Simulation summary

Within HSE06 hybrid DFT, monoclinic Cd<sub>4</sub>Hg<sub>2</sub>S<sub>3</sub>Te<sub>3</sub> [No. 8] is found to have a volume of the conventional unit cell of 726.5 Å³ and a number of atoms in the cell of 24.
rhombohedral Ga<sub>7</sub>Sb<sub>2</sub>As<sub>5</sub> [No. 160] was studied in GFN1-xTB (tight binding), where its volume of the conventional unit cell (hexagonal axes) equals 1071 Å³ and its number of formula units Z equals 3.
Within DFT (PBEsol), orthorhombic SrO<sub>2</sub> [No. 63] is found to have a volume of the conventional unit cell of 204.3 Å³ and a number of formula units Z of 4.
monoclinic Y<sub>2</sub>MoO<sub>6</sub> was studied in r²SCAN0, where its volume of the conventional unit cell equals 904.3 Å³ and its number of formula units Z equals 8.
Within SevenNet-0 (machine-learned potential), HfPtCu2 [P4/mmm] is found to have a volume of the conventional unit cell of 62.38 Å³ and a number of formula units Z of 1.
cubic LiH [No. 225] was studied in DFT (PBE), where its volume of the conventional unit cell equals 63.89 Å³, its number of atoms in the cell equals 8 and its volume per atom equals 7.987 Å³.
monoclinic Bi<sub>2</sub>Sb<sub>2</sub>Te<sub>3</sub>Se<sub>3</sub> [No. 6] was studied in PET-OMAD-S+D3(BJ) (machine-learned potential), where its volume of the conventional unit cell equals 281.4 Å³ and its number of formula units Z equals 1.
trigonal KBaBiCl<sub>6</sub> [No. 163] was studied in r2SCAN meta-GGA, where its volume of the conventional unit cell equals 626.0 Å³ and its number of formula units Z equals 2.
Within DFT (PBEsol), tetragonal InGa<sub>4</sub>P<sub>3</sub>As<sub>2</sub> [No. 119] is found to have a volume of the conventional unit cell (20 atoms) of 441.5 Å³ and a volume per atom of 22.08 Å³.
orthorhombic Ta<sub>4</sub>CrMo [No. 38] was studied in r2SCAN meta-GGA, where its volume of the conventional unit cell (12 atoms) equals 198.5 Å³.
tetragonal Al<sub>4</sub>As<sub>3</sub>Sb [No. 115] was studied in GFN1-xTB (tight binding), where its volume of the conventional unit cell equals 180.4 Å³, its number of formula units Z equals 1 and its volume per atom equals 22.55 Å³.
Within r2SCAN meta-GGA, rhombohedral Ba<sub>3</sub>Sc<sub>2</sub>P<sub>4</sub> [No. 166] is found to have a volume of the conventional unit cell (hexagonal axes) of 908.5 Å³ and a number of formula units Z of 3.
tetragonal NiCu<sub>4</sub>Al<sub>5</sub> [No. 123] was studied in DFT (PBEsol), where its volume of the conventional unit cell (10 atoms) equals 126.3 Å³.
Within r2SCAN meta-GGA, monoclinic Nb<sub>8</sub>C [No. 11] is found to have a volume of the conventional unit cell (Z = 8) of 1205 Å³.
tetragonal Ba<sub>4</sub>SrAu<sub>5</sub> [No. 123] was studied in r2SCAN meta-GGA, where its volume of the conventional unit cell (10 atoms) equals 309.0 Å³.
Rb4AsBr [C2/c] was studied in r²SCAN+rVV10, where its volume of the conventional unit cell (24 atoms) equals 1087 Å³.
tetragonal AcRuPN [No. 129] was studied in r2SCAN meta-GGA, where its volume of the conventional unit cell equals 134.6 Å³, its number of formula units Z equals 2 and its volume per atom equals 16.82 Å³.
Within r2SCAN meta-GGA, tetragonal Ac<sub>4</sub>Cd<sub>4</sub>AsP<sub>3</sub>O<sub>4</sub> [No. 107] is found to have a volume of the conventional unit cell of 689.0 Å³ and a number of formula units Z of 2.
monoclinic Ni<sub>3</sub>Sn<sub>4</sub> [No. 12] was studied in PET-OMat-S (machine-learned potential), where its volume of the conventional unit cell (14 atoms) equals 254.9 Å³.
Within DFT (PBE), tetragonal SrCuOF [No. 129] is found to have a volume of the conventional unit cell of 112.0 Å³, a number of atoms in the cell of 8 and a volume per atom of 14.00 Å³.
Within r²SCAN+SOC, Ag2CuSn [P4/mmm] is found to have a volume of the conventional unit cell (Z = 1) of 69.13 Å³.
B2 ZnAu [Pm-3m] was studied in DFT (PBE), where its volume of the conventional unit cell (2 atoms) equals 32.39 Å³ and its volume per atom equals 16.19 Å³.
LiEuPSe4 [Ama2] was studied in B3LYP, where its volume of the conventional unit cell equals 844.8 Å³, its number of atoms in the cell equals 28 and its volume per atom equals 30.17 Å³.
monoclinic Ga<sub>3</sub>AlNSb<sub>2</sub>As [No. 6] was studied in DFT (PBEsol), where its volume of the conventional unit cell (Z = 1) equals 172.3 Å³.
Within PW91, NaAg3Al [P6/mmm] is found to have a volume of the conventional unit cell (10 atoms) of 199.5 Å³.
tetragonal InAl<sub>3</sub>P<sub>4</sub> [No. 115] was studied in r2SCAN meta-GGA, where its volume of the conventional unit cell equals 173.4 Å³, its number of formula units Z equals 1 and its volume per atom equals 21.68 Å³.
Within r²SCAN+rVV10, monoclinic GdInI<sub>6</sub> [No. 5] is found to have a volume of the conventional unit cell of 660.5 Å³, a number of atoms in the cell of 16 and a volume per atom of 41.28 Å³.
Ag6GaSn [P-6m2] was studied in DFT (PBEsol), where its volume of the conventional unit cell equals 138.5 Å³, its number of formula units Z equals 1 and its volume per atom equals 17.31 Å³.
Within r2SCAN meta-GGA, hexagonal Ir<sub>5</sub>Ga [No. 193] is found to have a volume of the conventional unit cell of 170.6 Å³ and a number of formula units Z of 2.
tetragonal LaYNb [No. 129] was studied in r2SCAN meta-GGA, where its volume of the conventional unit cell (Z = 2) equals 174.4 Å³ and its volume per atom equals 29.06 Å³.
Within GFN1-xTB (tight binding), monoclinic SnGeSi<sub>10</sub> [No. 8] is found to have a volume of the conventional unit cell (24 atoms) of 547.8 Å³ and a volume per atom of 22.82 Å³.
orthorhombic RbPaF<sub>6</sub> [No. 67] was studied in r²SCAN+rVV10, where its volume of the conventional unit cell equals 590.1 Å³, its number of formula units Z equals 4 and its volume per atom equals 18.44 Å³.